| Compound | Space group | System | Theory | Result |
|---|---|---|---|---|
| AlCoTa | P-62m | - | DFT-r2SCAN | wavelength (dip in reflectance) 560 nm; reflectance (dip in reflectance) 53 % |
| Sn<sub>4</sub>P<sub>3</sub> | R-3m | (10-11) surface, P-terminated, with Sn, Sn, P and Sn beneath | DFT-r2SCAN | surface energy 0.5 J/m2 |
| C<sub>12</sub>H<sub>24</sub>N<sub>3</sub>O<sub>12</sub>Tb | R3 | - | r2SCAN+rVV10 | field gradient Vzz (N) -7.56 ×10²¹ V/m²; field gradient's asymmetry (N) 0.33; quadrupole coupling size (N) 3.74 MHz; highest NQR line (N) 3.11 MHz |
| Ga<sub>2</sub>Y<sub>4</sub>O<sub>9</sub> | P2<sub>1</sub>/c | chlorine substituting for oxygen, Wyck. 4e, frac. coords [0.19, 0.01, 0.61] | DFT-HSE06 | transition level above valence band (+1/-1) 4.34 eV; transition level below conduction band (+1/-1) 1.00 eV |
| MnCrMoV | F-43m | - | DFT-r2SCAN | unscreened plasma energy of free electrons 4.30 eV; lowest plasmon 10.45 eV; sunlight absorbed by an opaque piece 40 %; daylight through a 10 nm film 12 %; mean interband ε2 from 800 to 2500 nm 38 |
| RhV<sub>4</sub>Nb | F-43m | -3% strain applied along the [001] axis | DFT-PBEsol | volume 14 Å³/atom |
| Ag3Fe(CN)6 | P-31m | - | DFT-r2SCAN | shear modulus 10.2 GPa; Young's modulus 26.9 GPa; Poisson ratio 0.32; density 3.09 g/cm³; hydrostatic bulk modulus 8.5 GPa; universal anisotropy index 20 |
| GaMnTlF<sub>6</sub> | P312 | - | DFT-HSE06 | calculated least direct gap 5.17 eV; calculated band gap with spin-orbit coupling 4.92 eV |